intermetallic Y8Zn2In [C2/m] by r2SCAN meta-GGA → unit-cell volume (Z = 2) 614.6 Å³, volume per atom 27.94 Å³
LiSrN [Pnma] by r2SCAN meta-GGA → unit-cell volume (Z = 4) 198.4 Å³
niobium selenide Nb2Se3 [P2_1/m] by r2SCAN meta-GGA → unit-cell volume 206.0 Å³, number of atoms in the cell 10
ordered BeSiP0.5Sb1.5 [C2] by r2SCAN meta-GGA → unit-cell volume 357.5 Å³, number of atoms in the cell 16
Fe3C-type Pd3Si by revTPSS → unit-cell volume (Z = 4) 226.7 Å³
ordered Cs0.5K0.5HgCl3 [I422] by HSEsol → unit-cell volume 593.2 Å³, number of atoms in the cell 20, volume per atom 29.66 Å³
lanthanum hafnium nickel germanide LaHfNi2Ge2 [P-3m1] by r2SCAN meta-GGA → unit-cell volume 109.1 Å³, number of atoms in the cell 6, volume per atom 18.19 Å³
PbSi4C [Imm2] by DFT (PBEsol) → unit-cell volume (Z = 2) 228.2 Å³
L12 triiron aluminide by DFT-LDA → unit-cell volume 44.62 Å³, number of formula units Z 1
ordered Zn0.75Cd0.25S0.5Se0.5 [Pm] by Stillinger-Weber (force field) → unit-cell volume (8 atoms) 180.1 Å³
molybdenum ditelluride [Pa-3] by rev-vdW-DF2 → unit-cell volume 304.1 Å³, number of formula units Z 4
zinc nickel silicide ZnNi2Si2 [I4/mmm] by PET-OMat-S (machine-learned potential) → unit-cell volume (Z = 2) 137.1 Å³
TaLi5S4Br2 [Amm2] by r2SCAN meta-GGA → unit-cell volume 511.4 Å³, number of atoms in the cell 24
barium copper nitride Ba2CuN2 [I4/mmm] by r2SCAN meta-GGA → unit-cell volume (10 atoms) 213.5 Å³
beryllium tin lead phosphide Be2SnPbP4 [I-4] by optPBE-vdW → unit-cell volume 334.9 Å³, number of formula units Z 2
indium antimonide-I by PET-MAD-S 1.6 (machine-learned potential) → unit-cell volume (Z = 4) 279.8 Å³